First-principles data

NaGaH4 in Cmcm by r²SCAN -> crystallographic density Dx 1.96 g/cm³, energy relative to competing phases 6 meV/atom, cohesive energy (E_coh) 2.37 eV per atom
W4VN5 in P-6m2, -0.75% biaxial strain in the (0001) plane by PBE -> density of states within about 0.2 eV of the Fermi energy 0.458 states/eV per atom, E(ε) − E(0) 2.385 meV/atom, direction-averaged in-plane stress σip (positive for tension) -5.050 GPa
Co2FeScB2 in Cmmm by PBE -> total magnetic moment per atom 0.20 μB per atom
zinc-blende GaSb, -0.75% biaxial strain in the (110) plane by PBEsol -> mean atomic volume 28.1 Å³/atom